{"compound": "Al2Cu2Te3Se", "space_group": "C2", "method": "r²SCAN+rVV10", "electron mass (at 17° from c) [m_e]": 0.19, "electron mass (along b) [m_e]": 0.20, "electron mass (at 17° from the normal to the bc plane) [m_e]": 0.22}
{"compound": "CuNa3F7", "space_group": "Cm", "method": "r2SCAN meta-GGA", "electron mass (along [101]) [m_e]": 4.3}
{"compound": "PaTmGe2O8", "space_group": "I-4m2", "method": "r2SCAN meta-GGA", "electron mass (along c) [m_e]": 16}
{"compound": "Cu2BaSe2", "space_group": "I4/mmm", "method": "r2SCAN meta-GGA", "electron mass (in the ab plane) [m_e]": 0.22, "electron mass (along c) [m_e]": 5.7}
{"compound": "wadeite-type TiK2Si3O9", "method": "r2SCAN meta-GGA", "electron mass (along c) [m_e]": 1.9}
{"compound": "Cs2LiAsS4", "space_group": "Fddd", "method": "r²SCAN+rVV10", "electron mass (along b) [m_e]": 0.78, "electron mass (along a) [m_e]": 1.3, "electron mass (along c) [m_e]": 1.5}
{"compound": "Zn2Sr3O4Cl2", "space_group": "I4/mmm", "method": "r2SCAN meta-GGA", "electron mass (in the ab plane) [m_e]": 0.37, "electron mass (along c) [m_e]": 3.2}
{"compound": "CsGe2VBr8", "space_group": "P-3", "method": "r²SCAN+U+rVV10", "electron mass (along c) [m_e]": 37}
{"compound": "RbZn2BO3Br2", "space_group": "R32", "method": "r2SCAN meta-GGA", "electron mass (in the ab plane) [m_e]": 0.46, "electron mass (along c) [m_e]": 0.43}
{"compound": "PtK4As2", "space_group": "R-3m", "method": "r²SCAN+rVV10", "electron mass (in the ab plane) [m_e]": 1.3, "electron mass (along c) [m_e]": 2.5}
{"compound": "ReLi6O6", "space_group": "P-1", "method": "r2SCAN meta-GGA", "electron mass (at 19° from the normal to the bc plane) [m_e]": 2.6, "electron mass (at 3° from [011]) [m_e]": 4.4, "electron mass (at 16° from [1−11]) [m_e]": 9.1}
{"compound": "Pb4Te3S", "space_group": "P4/mmm", "method": "r²SCAN+rVV10", "electron mass (in the ab plane) [m_e]": 0.24, "electron mass (along c) [m_e]": 0.16}
{"compound": "Ti2O6P", "space_group": "C2/m", "method": "r²SCAN+U", "electron mass (along c) [m_e]": 0.95, "electron mass (normal to the bc plane) [m_e]": 4.8, "electron mass (along b) [m_e]": 8.9}
{"compound": "Rh3ScNa4O8", "space_group": "R-3m", "method": "r2SCAN meta-GGA", "electron mass (in the ab plane) [m_e]": 0.94, "electron mass (along c) [m_e]": 1.2}
{"compound": "Cd2K2O3", "space_group": "P2_1/c", "method": "r2SCAN meta-GGA", "electron mass (along b) [m_e]": 0.24, "electron mass (at 13° from a) [m_e]": 0.26, "electron mass (at 13° from the normal to the ab plane) [m_e]": 0.30}
{"compound": "NiKAsO4", "space_group": "R-3", "method": "r²SCAN+U", "electron mass (in the ab plane) [m_e]": 0.44, "electron mass (along c) [m_e]": 0.56}
{"compound": "C16H12N2S4", "space_group": "P-1", "method": "r²SCAN+rVV10", "electron mass (at 15° from [101]) [m_e]": 1.8, "electron mass (at 22° from the normal to the bc plane) [m_e]": 5.7, "electron mass (at 25° from the normal to the ac plane) [m_e]": 7.7}
{"compound": "MgSr3H8", "space_group": "P6_3mc", "method": "r2SCAN meta-GGA", "electron mass (in the ab plane) [m_e]": 0.75, "electron mass (along c) [m_e]": 0.57}
{"compound": "Na3B7O12", "space_group": "P-1", "method": "r2SCAN meta-GGA", "electron mass (at 10° from the normal to the ab plane) [m_e]": 0.59, "electron mass (at 12° from [110]) [m_e]": 0.70, "electron mass (at 23° from [1−10]) [m_e]": 0.72}
{"compound": "BiAgSeS", "space_group": "P6_3mc", "method": "r²SCAN+rVV10", "electron mass (in the ab plane) [m_e]": 0.13, "electron mass (along c) [m_e]": 17}
{"compound": "HgPtRb2H6", "space_group": "P-3m1", "method": "r²SCAN+rVV10", "electron mass (in the ab plane) [m_e]": 0.72, "electron mass (along c) [m_e]": 0.77}
{"compound": "NaFeZr2F11", "space_group": "C2/m", "method": "r²SCAN+U", "electron mass (along c) [m_e]": 3.5, "electron mass (normal to the bc plane) [m_e]": 8.4}
{"compound": "HgCa4Cl8", "space_group": "C2/m", "method": "r²SCAN+rVV10", "electron mass (along b) [m_e]": 0.61, "electron mass (at 3° from [10−1]) [m_e]": 3.1, "electron mass (at 23° from the normal to the ab plane) [m_e]": 5.4}
{"compound": "GaMnFrF6", "space_group": "Imma", "method": "r²SCAN+U", "electron mass (along a) [m_e]": 0.46, "electron mass (along b) [m_e]": 0.48, "electron mass (along c) [m_e]": 0.48}